{"compound": "La4BiSb2Se", "space_group": "P2/m", "system": "121Sb Mössbauer spectrum", "method": "r²SCAN+rVV10", "average isomer shift relative to InSb [mm/s]": 1.14}
{"compound": "ZrTi2Sb3", "space_group": "Pmc21", "system": "121Sb Mössbauer spectrum", "method": "r²SCAN", "average isomer shift relative to InSb [mm/s]": 1.11}
{"compound": "LaMnSb3", "space_group": "Pbcm", "system": "121Sb Mössbauer spectrum", "method": "r²SCAN+rVV10", "average isomer shift relative to InSb [mm/s]": -0.51}
{"compound": "Sr3Ir2Sb3", "space_group": "Cmcm", "system": "121Sb Mössbauer spectrum", "method": "r²SCAN+rVV10", "average isomer shift relative to InSb [mm/s]": 1.21}
{"compound": "La4SnSb2Te", "space_group": "I-4m2", "system": "121Sb Mössbauer spectrum", "method": "r²SCAN+rVV10", "average isomer shift relative to InSb [mm/s]": 1.03}
{"compound": "Y4Sb3S", "space_group": "Cmmm", "system": "121Sb Mössbauer spectrum", "method": "r²SCAN+rVV10", "average isomer shift relative to InSb [mm/s]": 1.59}
{"compound": "RhAuSb4", "space_group": "P21/c", "system": "121Sb Mössbauer spectrum", "method": "r²SCAN", "average isomer shift relative to InSb [mm/s]": -0.88}
{"compound": "LuCuSb2", "space_group": "P4/nmm", "system": "121Sb Mössbauer spectrum", "method": "r²SCAN", "average isomer shift relative to InSb [mm/s]": 0.18}